Computed values

r2SCAN, of the electrons alone, at long wavelengths run on KHgSnF6 [P1] finished: refractive index = 1.512, birefringence = 0.118
r2SCAN, of the electrons alone, at long wavelengths run on Fr2YAcS4 [P-3m1, trigonal] finished: refractive index = 2.119, birefringence = 0.089
r2SCAN, of the electrons alone, at long wavelengths run on NaLiBr2 [Pmc21] finished: refractive index = 1.559, birefringence = 0.011
r2SCAN, of the electrons alone run on PbMgSe2 [R-3m, rhombohedral] finished: refractive index = 3.050, birefringence = 0.167
r2SCAN, of the electrons alone, at long wavelengths run on SrPb(TeO3)2 [Pm, monoclinic] finished: refractive index = 2.111, birefringence = 0.228
r2SCAN, of the electrons alone, at long wavelengths run on WO3 [P31m, trigonal] finished: refractive index = 2.178, birefringence = 0.161; vs expt.: WO3 (P21/c): refractive index = 2.5 (single crystal, 298 K, mean of principal indices, modified Chaulnes method), size of the birefringence = 0.42 (single crystal, 298 K, maximum birefringence, modified Chaulnes method)
r2SCAN, of the electrons alone, at long wavelengths run on Pb(N3)Br [Pnma] finished: refractive index = 2.236, birefringence = 0.315
r2SCAN, of the electrons alone, at long wavelengths run on LaBiSb2O8 [C2, monoclinic] finished: refractive index = 2.123, birefringence = 0.068
r2SCAN, of the electrons alone, at long wavelengths run on YScV2O8 [I-4m2, tetragonal] finished: refractive index = 2.076, birefringence = 0.202
r2SCAN, of the electrons alone run on Ag2PbBr4 [Cmmm, orthorhombic] finished: refractive index = 2.197, birefringence = 0.102
r2SCAN, of the electrons alone, at long wavelengths run on NaHoTi2O6 [Pbcm, orthorhombic] finished: refractive index = 2.282, birefringence = 0.069
r2SCAN, of the electrons alone run on TlBi3O4Br2 [Amm2, orthorhombic] finished: refractive index = 2.356, birefringence = 0.183
r2SCAN, of the electrons alone, at long wavelengths run on Li2YReO6 [R3, rhombohedral] finished: refractive index = 2.190, birefringence = 0.051
r2SCAN, of the electrons alone, at long wavelengths run on NbO2(ClO2) [P2_1, monoclinic] finished: refractive index = 2.131, birefringence = 0.335
r2SCAN, of the electrons alone, at long wavelengths run on NaTeO3 [Ima2, orthorhombic] finished: refractive index = 1.899, birefringence = 0.139
r2SCAN, of the electrons alone, at long wavelengths run on Lu2Zr3O9 [P-1, triclinic] finished: refractive index = 2.135, birefringence = 0.029